formula; symmetry; theory; result
rhombohedral ordered Sr0.5Ca0.5Se; #166; TASK; computed smallest vertical gap minus fundamental gap at the TASK level 0.76 eV
In0.5625Al0.4375As/In0.625Al0.3125Ga0.0625P on GaAs0.8125Sb0.1875(001); -; HSE06 with spin–orbit coupling; "CBO (In0.625Al0.3125Ga0.0625P relative to In0.5625Al0.4375As) 0.267 eV; VBO (In0.5625Al0.4375As relative to In0.625Al0.3125Ga0.0625P) 0.521 eV; computed band gap Eg of In0.5625Al0.4375As 1.343 eV; computed band gap Eg of In0.625Al0.3125Ga0.0625P 2.130 eV"
monoclinic Sb2 Se3 Sn2 Te2; #8; MACE-MPA-0 (machine-learned potential); formation energy from the elements -0.25 eV per atom
IrRh; P-6m2; r²SCAN; "lowest zone-center optical phonon frequency (negative if imaginary) 141.8 cm⁻¹; e-ph resistivity at room temperature (I ∥ ab) 11.90 uOhm cm; c-axis ρe-ph at room temperature 8.830 uOhm cm; electron-phonon coupling parameter 0.578; electronic mean free path at room temperature 4.438 nm"
orthorhombic Cu2 In9 Y3; #71; r²SCAN; "interband ε2 at 3 eV 18; interband ε2 at 5 eV 5.6"
monoclinic C2 Ca1 O6 Sn1; #14; r²SCAN; formation energy from the elements -1.90 eV per atom
trigonal Cl1 Ir1 S1; #156; r2SCAN+rVV10; "mh (∥ ab) 1.2 m_e; effective mass of holes in the c direction 1.7 m_e"
Hf2IrPd; Fm-3m; r²SCAN; "unscreened intraband plasma energy 5.37 eV; lowest plasmon energy 12.52 eV; −ε′/ε″ (633 nm) 0.99; αs (opaque sample) 38 %; visible transmittance T_vis at a film thickness of 10 nm 53 %; mean interband ε″ (800–2500 nm) 37"